{"formula": "RhCo", "sg": "P-6m2", "xc": "WC", "net magnetic moment [μB per formula unit]": 2.53}
{"formula": "HgIn", "sg": "R-3m", "xc": "r2SCAN meta-GGA", "net magnetic moment [μB per formula unit]": 0.00}